When amorphous Al₂₂.₈La₁₃Si₃.₅O₆₀.₇ is calculated with r2SCAN meta-GGA (remark: a learned potential made the glass), the formation energy is -3.326 eV per atom. When defect chalcopyrite zinc indium selenide (T/K = 600) is calculated with r2SCAN+rVV10, the median mean free path of heat-carrying phonons is 32 nm, the median group speed of heat-conducting phonon modes is 1.8 km/s and the median lifetime of the phonons responsible for heat conduction is 17 ps. We ran DFT-LDA on AsF₅Na₂ (space group I4mm) and found that its frequency of the lowest Γ-point optical mode (negative values denote imaginary frequencies) is -113.3 cm⁻¹, its ⟨ε∞⟩ is 2.388, its long-wavelength refractive index n∞ averaged over polarisation directions is 1.545 and its birefringence (ne − no) is -0.081. When amorphous SiOH (atomic ratio Si:O:H = 78:10:12, 2.380 g/cc) is calculated with r2SCAN+rVV10 (remark: a learned potential made the glass; this method failed its lab check; its conductivities tend to be low), the Allen–Feldman thermal conductivity κAF at 300 K is 0.645 W/(m·K) and the thermal diffusivity D at T = 300 K is 0.356 mm²/s. When La2Au3Al (space group Pmm2) is calculated with r2SCAN meta-GGA, the Fermi-level DOS projected onto La 5d orbitals (per eV per La atom) is 0.94, the Fermi-level DOS projected onto La 4f orbitals (per eV per La atom) is 0.12, the Fermi-level DOS projected onto Au 5d orbitals (per eV per Au atom) is 0.060 and the Fermi-level DOS projected onto Al 3p orbitals (per eV per Al atom) is 0.62. When CaAl3Au4 (space group P4/mmm) is calculated with HSE06 hybrid DFT, the theoretical band gap is 0.00 eV. We ran PET-OMAD-S (machine-learned potential) on In₂N₅Sc₃ (space group I4/mmm) and found that its formation energy per atom is -1.14 eV per atom. When PdPt₈W₂ (space group C2/m) is calculated with r2SCAN meta-GGA, the density of states at the Fermi level with spin-orbit coupling is 0.78 per eV per atom.